Task: estimate the HSE06 hybrid DFT result for an Al_Hf-Zr_Hf pair in monoclinic HfO2 (space group P21/c, monoclinic).
Answer: magnetic moment (q = 0) 1 Bohr magnetons and magnetic moment (q = -1) 0 Bohr magnetons

Task: estimate the HSE06 hybrid DFT result for a vacancy of Sn next to interstitial H in α-SnO (space group P4/nmm).
Answer: magnetic moment (q = -1) 0 Bohr magnetons

Task: estimate the HSE06 hybrid DFT result for a B_Si-Va_Si pair in zinc-blende Si0.5Ge0.5 (ordered alloy phase) (remark: B_Si–v_Si(+1) can rearrange into a lower defect; B_Si–v_Si can rearrange into a lower defect).
Answer: magnetic moment (q = +1) 0 Bohr magnetons

Q: What does HSE06 hybrid DFT give for an As_Si-Si_C pair in 4H-SiC (space group P63mc, hexagonal) (remark: As_Si–Si_C can rearrange into a lower defect)?
A: The magnetic moment (q = -1) is 0 Bohr magnetons.

Q: What does HSE06 hybrid DFT give for an Al_Ga-Va_Zn pair in InGaZnO4 (space group P2/m, monoclinic) (ordered alloy phase) (remark: the host may rearrange around Al_Ga–v_Zn(+1); a lower state of Al_Ga–v_Zn(+1) may be missing; Al_Ga–v_Zn can rearrange into a lower defect)?
A: The magnetic moment (q = +1) is 1 Bohr magnetons.

Q: What does HSE06 hybrid DFT give for a Se_Si-Ni_i pair in c-Si?
A: The magnetic moment (q = +2) is 0 Bohr magnetons, the magnetic moment (q = +1) is 1 Bohr magnetons and the magnetic moment (q = 0) is 0 Bohr magnetons.

Q: What does HSE06 hybrid DFT give for a C_O-Sn_In pair in bixbyite In2O3 (space group Ia-3, cubic) (remark: C_O–Sn_In(+5) may not be converged)?
A: The magnetic moment (q = +5) is 0 Bohr magnetons.

Task: estimate the HSE06 hybrid DFT result for a Si_Hf-Va_Hf pair in ordered Hf0.5Zr0.5O2 (space group Pc, monoclinic) (ordered alloy phase) (remark: Si_Hf–v_Hf(+1) can rearrange into a lower defect; the host may rearrange around Si_Hf–v_Hf(+1); a lower state of Si_Hf–v_Hf(+1) may be missing).
Answer: magnetic moment (q = +1) 1 Bohr magnetons

Q: What does HSE06 hybrid DFT give for an In_Ga-In_Ga pair in β-Ga2O3 (space group C2/m, monoclinic)?
A: The magnetic moment (q = 0) is 0 Bohr magnetons.

Task: estimate the HSE06 hybrid DFT result for Ga on Al's site next to Mg on Al's site in alpha-Al2O3 (space group R-3c) (remark: another spin is within 0.1 eV).
Answer: magnetic moment (q = +2) 3 Bohr magnetons

Q: What does HSE06 hybrid DFT give for the Mg_C defect in diamond (C)?
A: The magnetic moment (q = +1) is 3 Bohr magnetons, the magnetic moment (q = 0) is 2 Bohr magnetons, the magnetic moment (q = -1) is 1 Bohr magnetons and the magnetic moment (q = -2) is 0 Bohr magnetons.

Task: estimate the HSE06 hybrid DFT result for a P_Ge-H_i pair in Ge-I.
Answer: magnetic moment (q = 0) 0 Bohr magnetons